Calculated properties

Task: estimate the PBEsol result for Co2La3O7 (I4/mmm).
Answer: unit cell volume (Z = 2) 286.2 Å³ and volume per atom 11.93 Å³

Q: What does rSCAN give for AlZn2 (P-3m1)?
A: The unit-cell volume is 45.01 Å³ and the number of atoms in the cell is 3.

Q: What does LDA give for ordered Rb0.5K0.5TlBrCl (P2/m)?
A: The volume of the unit cell is 258.6 Å³ and the number of atoms in the cell is 8.

Q: What does r2SCAN give for OSbTbZn (P4/nmm)?
A: The conventional cell volume is 156.6 Å³ and the number of formula units Z is 2.

Task: estimate the SCAN result for Br3Cd3Sb (Pm-3m).
Answer: unit cell volume (Z = 1) 197.0 Å³ and volume per atom 28.14 Å³

Task: estimate the PBEsol result for Heusler Au2InZr.
Answer: volume of the unit cell (16 atoms) 303.2 Å³

Task: estimate the PET-OMat-S (machine-learned potential) result for CoMoSi (Pnma).
Answer: volume of the unit cell (12 atoms) 151.3 Å³

Q: What does LDA give for ordered Sn0.5Ge0.25Si0.25 (C2/m)?
A: The unit-cell volume (16 atoms) is 419.2 Å³.

Task: estimate the r2SCAN result for Mg8AgAu2 (Immm).
Answer: cell volume 431.4 Å³ and number of atoms in the cell 22

Task: estimate the PBE result for BN (F-43m).
Answer: unit cell volume 47.60 Å³ and number of atoms in the cell 8

Q: What does SOGGA give for K2LiBP2 (C2/m)?
A: The unit cell volume is 567.1 Å³ and the number of atoms in the cell is 24.

Q: What does HSE06 give for SrCuPtSn2 (I-4m2)?
A: The conventional cell volume (Z = 2) is 234.0 Å³.